[SevenNet-l3i5 (machine-learned potential)] Al₂PSb (R3̄m, #166): cell volume V (hexagonal axes) = 235.1 Å³, number of formula units Z = 3